We ran PBEsol on TaNbC₂ in C2/m and found that its conventional cell volume is 263.2 Å³ and its number of atoms in the cell is 24. We ran r²SCAN on Ag2Cu4AsPS8 in Pm and found that its conventional cell volume is 302.9 Å³ and its number of formula units Z is 1. When MoSi₃C₄ in Fmm2 is calculated with PBEsol, the conventional cell volume is 356.7 Å³ and the number of atoms in the cell is 32. We ran MS1 on Ag3AlGa2O6 in C2/m and found that its conventional cell volume is 282.8 Å³ and its number of atoms in the cell is 24. When MnBr₂·2H₂O in C2/m is calculated with r2SCAN+rVV10, the conventional cell volume is 256.0 Å³ and the number of atoms in the cell is 18. We ran LDA on Zr₃Cu₂ in I4/mmm and found that its conventional cell volume is 173.6 Å³, its number of atoms in the cell is 10 and its volume per atom is 17.36 Å³. When MgCu2HfTe4 in I-42m is calculated with r²SCAN, the conventional cell volume is 478.2 Å³, the number of formula units Z is 2 and the volume per atom is 29.89 Å³. We ran r2SCAN+U on Ti₃SiO₈ in P4̄2₁m and found that its conventional cell volume (Z = 2) is 234.0 Å³ and its volume per atom is 9.750 Å³. We ran r2SCAN+rVV10 on TlNbF₆ in R3̄ and found that its conventional cell volume (hexagonal axes) is 369.6 Å³ and its number of formula units Z is 3. We ran PBEsol on W2RuCo3 in R-3m and found that its conventional cell volume (hexagonal axes, Z = 3) is 222.8 Å³. We ran LDA on ScAgTe₂ in P4̄2₁m and found that its conventional cell volume is 197.4 Å³ and its number of formula units Z is 2. We ran r²SCAN on scandium(III) oxide in C2/m and found that its conventional cell volume (20 atoms) is 240.5 Å³.